r2SCAN meta-GGA predicts that Gd3OSF5 [No. 6] has an energy above the convex hull of 1 meV per atom, an E_coh of 6.22 eV per atom and a density ρ of 7.01 g/cm3.
r²SCAN+rVV10 gives KPb2LaSe4 [No. 10] an energy above the convex hull of 57 meV per atom, an E_coh of 4.10 eV per atom, a density ρ of 6.31 g/cm3 and a ΔHf (incl. SOC) of -1.267 eV per atom.